Calculated properties

* RhPtP (F-43m, #216): DFT-r2SCAN formation energy -0.59 eV per atom
* Rb4OTe (Cmcm, #63): r2SCAN+rVV10 formation energy -1.17 eV per atom